Q: What does PBE against the same mixture give for orthorhombic TiNiB [Cmcm] (compare: mixture)?
A: The energy above the competing phase assemblage with the Perdew-Burke-Ernzerhof functional is 65 meV/atom.

Task: estimate the PBE against the same mixture result for Ga2GeO5 [C2/m] (compare: mixture).
Answer: energy above the competing phase assemblage with the Perdew-Burke-Ernzerhof functional 6 meV/atom

Task: estimate the PBE against the same mixture result for NiZnGe [F-43m] (compare: mixture).
Answer: energy above the competing phase assemblage with the Perdew-Burke-Ernzerhof functional 53 meV/atom

Task: estimate the PBE against the same mixture result for hexagonal Zr5Al3B [P6_3/mcm] (compare: mixture).
Answer: energy above the competing phase assemblage with the Perdew-Burke-Ernzerhof functional 52 meV/atom

Q: What does PBE against the same mixture give for tetragonal BaHF [P4/nmm] (compare: mixture)?
A: The energy above the competing phase assemblage with the Perdew-Burke-Ernzerhof functional is 62 meV/atom.